Calculated properties

PBEsol+DMFT at 600 K with a fixed double counting, paramagnetic run on rhombohedral MnNi3Al4 (space group R-3m), double counting: fixed, bands: pbesol, kelvin: 600 finished: energy gap from paramagnetic DMFT = 0.0 eV, max. long-lived local moment m_z (DMFT, PM phase) = 3.47 μB, largest instantaneous local magnetic moment along one axis from DMFT = 3.64 μB
r2SCAN+DMFT at 600 K with a fixed double counting, paramagnetic run on monoclinic VMn3P4 (space group Pm) finished: energy gap from paramagnetic DMFT = 0.0 eV, largest instantaneous local magnetic moment along one axis from DMFT = 2.22 μB, DMFT local moment m_loc on long timescales = 1.23 μB
PBEsol+DMFT at 600 K with a fixed double counting, paramagnetic run on cubic Co3Ru4Al (space group Im-3m), double counting: fixed, bands: pbesol, kelvin: 600 finished: energy gap from paramagnetic DMFT = 0.0 eV, effective mass enhancement from dynamical mean-field theory = 2.79, Sommerfeld parameter γ per f.u. in dynamical mean-field theory (DMFT) = 118.3 mJ/(mol K²), max. long-lived local moment m_z (DMFT, PM phase) = 1.27 μB, largest instantaneous local magnetic moment along one axis from DMFT = 1.80 μB
PBEsol+DMFT at 600 K with U = 5.6 eV and a fixed double counting, paramagnetic run on orthorhombic Sr3Fe2B4C4AsP (space group Aea2), u: 5.6, double counting: fixed, bands: pbesol, kelvin: 600 finished: energy gap from paramagnetic DMFT = 0.0 eV, effective mass enhancement from dynamical mean-field theory = 1.95, Sommerfeld parameter γ per f.u. in dynamical mean-field theory (DMFT) = 15.2 mJ/(mol K²), max. long-lived local moment m_z (DMFT, PM phase) = 0.80 μB, largest instantaneous local magnetic moment along one axis from DMFT = 1.98 μB
r2SCAN+DMFT at 600 K with a fixed double counting, paramagnetic run on MgWRu2 (space group Fm-3m) finished: energy gap from paramagnetic DMFT = 0.0 eV, effective mass enhancement from dynamical mean-field theory = 1.04, DMFT local moment m_loc on long timescales = 0.00 μB
PBEsol+DMFT at 600 K with a fixed double counting, paramagnetic run on Mn2CoPb (space group Imm2) finished: energy gap from paramagnetic DMFT = 0.0 eV, largest instantaneous local magnetic moment along one axis from DMFT = 3.69 μB, max. long-lived local moment m_z (DMFT, PM phase) = 3.56 μB
PBEsol+DMFT at 600 K with a fixed double counting, paramagnetic run on Ti5Mn4 (space group P-31m), double counting: fixed, bands: pbesol, kelvin: 600 finished: energy gap from paramagnetic DMFT = 0.0 eV, effective mass enhancement from dynamical mean-field theory = 1.60, Sommerfeld parameter γ per f.u. in dynamical mean-field theory (DMFT) = 53.8 mJ/(mol K²), max. long-lived local moment m_z (DMFT, PM phase) = 0.80 μB, largest instantaneous local magnetic moment along one axis from DMFT = 2.20 μB
r2SCAN+DMFT at 600 K with a fixed double counting, paramagnetic run on hexagonal Fe6Ge2B (space group P-62m) finished: energy gap from paramagnetic DMFT = 0.0 eV, largest instantaneous local magnetic moment along one axis from DMFT = 2.22 μB, max. long-lived local moment m_z (DMFT, PM phase) = 1.64 μB
r2SCAN+DMFT at 600 K with a fixed double counting, paramagnetic run on tetragonal manganese disilicide (space group P4/mmm), double counting: fixed, bands: r2scan, kelvin: 600 finished: energy gap from paramagnetic DMFT = 0.0 eV
PBEsol+DMFT at 600 K with a fixed double counting, paramagnetic run on Mg3Ni3Rh8Ga2 (space group Pm-3m), double counting: fixed, kelvin: 600 finished: energy gap from paramagnetic DMFT = 0.0 eV, effective mass enhancement from dynamical mean-field theory = 1.60, Sommerfeld parameter γ per f.u. in dynamical mean-field theory (DMFT) = 74.6 mJ/(mol K²), max. long-lived local moment m_z (DMFT, PM phase) = 0.50 μB, largest instantaneous local magnetic moment along one axis from DMFT = 1.15 μB
r2SCAN+DMFT at 600 K with U = 8 eV, paramagnetic run on orthorhombic perovskite ScVO3, u: 8.0, double counting: following, bands: r2scan, kelvin: 600 finished: energy gap from paramagnetic DMFT = 1.8 eV, max. long-lived local moment m_z (DMFT, PM phase) = 1.92 μB, largest instantaneous local magnetic moment along one axis from DMFT = 2.11 μB
r2SCAN+DMFT at 300 K with a fixed double counting, paramagnetic run on tetragonal Mn5B3 (space group I4/mcm), double counting: fixed, kelvin: 300 finished: energy gap from paramagnetic DMFT = 0.0 eV, max. long-lived local moment m_z (DMFT, PM phase) = 0.69 μB, largest instantaneous local magnetic moment along one axis from DMFT = 2.11 μB
r2SCAN+DMFT at 600 K with a fixed double counting, paramagnetic run on orthorhombic TaMn2B4 (space group Immm) finished: energy gap from paramagnetic DMFT = 0.0 eV, largest instantaneous local magnetic moment along one axis from DMFT = 2.35 μB, max. long-lived local moment m_z (DMFT, PM phase) = 1.52 μB
PBEsol+DMFT at 600 K with a fixed double counting, paramagnetic run on Ti4CrMnInAl (space group Pmm2), double counting: fixed, bands: pbesol, kelvin: 600 finished: energy gap from paramagnetic DMFT = 0.0 eV, effective mass enhancement from dynamical mean-field theory = 2.58, Sommerfeld parameter γ per f.u. in dynamical mean-field theory (DMFT) = 81.3 mJ/(mol K²), DMFT local moment m_loc on long timescales = 1.89 μB, instantaneous on-site magnetic moment m_inst (DMFT) = 2.83 μB
r2SCAN+DMFT at 600 K with J = 1 eV, paramagnetic run on tetragonal InRu2O6 (space group P4_2/mnm), j: 1.0, double counting: following, bands: r2scan, kelvin: 600 finished: energy gap from paramagnetic DMFT = 0.0 eV, max. long-lived local moment m_z (DMFT, PM phase) = 2.03 μB, largest instantaneous local magnetic moment along one axis from DMFT = 2.42 μB
PBEsol+DMFT at 600 K with a fixed double counting, paramagnetic run on Ti3Co5 (space group Cmmm) finished: energy gap from paramagnetic DMFT = 0.0 eV, effective mass enhancement from dynamical mean-field theory = 2.00, Sommerfeld parameter γ per f.u. in dynamical mean-field theory (DMFT) = 52.0 mJ/(mol K²), largest instantaneous local magnetic moment along one axis from DMFT = 1.61 μB, max. long-lived local moment m_z (DMFT, PM phase) = 0.91 μB
r2SCAN+DMFT at 600 K with a fixed double counting, paramagnetic run on trigonal Mg6Sc7Ti5S24 (space group P-3m1), double counting: fixed, bands: r2scan, kelvin: 600 finished: energy gap from paramagnetic DMFT = 0.0 eV, max. long-lived local moment m_z (DMFT, PM phase) = 0.66 μB, largest instantaneous local magnetic moment along one axis from DMFT = 1.53 μB
r2SCAN+DMFT at 600 K with a fixed double counting, paramagnetic run on B20 manganese silicide, double counting: fixed, bands: r2scan, kelvin: 600 finished: energy gap from paramagnetic DMFT = 0.0 eV, max. long-lived local moment m_z (DMFT, PM phase) = 0.64 μB, largest instantaneous local magnetic moment along one axis from DMFT = 1.94 μB [experiment: MnSi (P213): band gap 0 eV (a metal, no gap)]
r2SCAN+DMFT at 600 K with a fixed double counting, paramagnetic run on monoclinic MgTi2V2N5 (space group C2/m), double counting: fixed, bands: r2scan, kelvin: 600 finished: energy gap from paramagnetic DMFT = 0.0 eV, max. long-lived local moment m_z (DMFT, PM phase) = 0.66 μB, largest instantaneous local magnetic moment along one axis from DMFT = 1.85 μB
r2SCAN+DMFT at 600 K with a fixed double counting, paramagnetic run on Mo2MnB2 (space group P4/mbm), double counting: fixed, bands: r2scan, kelvin: 600 finished: energy gap from paramagnetic DMFT = 0.0 eV, max. long-lived local moment m_z (DMFT, PM phase) = 1.84 μB, largest instantaneous local magnetic moment along one axis from DMFT = 2.51 μB
PBEsol+DMFT at 600 K with a fixed double counting, paramagnetic run on Co2Pd3CuZn6 (space group P-3m1), double counting: fixed, bands: pbesol, kelvin: 600 finished: energy gap from paramagnetic DMFT = 0.0 eV, effective mass enhancement from dynamical mean-field theory = 1.40, Sommerfeld parameter γ per f.u. in dynamical mean-field theory (DMFT) = 24.9 mJ/(mol K²), max. long-lived local moment m_z (DMFT, PM phase) = 0.37 μB, largest instantaneous local magnetic moment along one axis from DMFT = 1.33 μB
PBEsol+DMFT at 600 K with a fixed double counting, paramagnetic run on hexagonal NbCrGe (space group P-62m), double counting: fixed, bands: pbesol, kelvin: 600 finished: energy gap from paramagnetic DMFT = 0.0 eV, effective mass enhancement from dynamical mean-field theory = 1.40, Sommerfeld parameter γ per f.u. in dynamical mean-field theory (DMFT) = 5.0 mJ/(mol K²), max. long-lived local moment m_z (DMFT, PM phase) = 0.40 μB, largest instantaneous local magnetic moment along one axis from DMFT = 2.04 μB
r2SCAN+DMFT at 600 K with a fixed double counting, paramagnetic run on Zr3Co5Ni16 (space group P-43m), double counting: fixed, bands: r2scan, kelvin: 600 finished: energy gap from paramagnetic DMFT = 0.0 eV, max. long-lived local moment m_z (DMFT, PM phase) = 1.45 μB, largest instantaneous local magnetic moment along one axis from DMFT = 1.78 μB
PBEsol+DMFT at 600 K with a fixed double counting, paramagnetic run on orthorhombic Ti2Zn2In (space group Cmmm) finished: energy gap from paramagnetic DMFT = 0.0 eV, effective mass enhancement from dynamical mean-field theory = 1.34, Sommerfeld parameter γ per f.u. in dynamical mean-field theory (DMFT) = 11.1 mJ/(mol K²), largest instantaneous local magnetic moment along one axis from DMFT = 1.75 μB, max. long-lived local moment m_z (DMFT, PM phase) = 0.31 μB